First-principles data

Ga5AlSb6 (P3m1, No. 156)
functional: GGA-PBE
unit-cell volume (12 atoms): 361.3 Å³
volume per atom: 30.10 Å³

WSi2N4 (P63/mmc)
functional: GGA-PBE
unit-cell volume (Z = 2): 160.9 Å³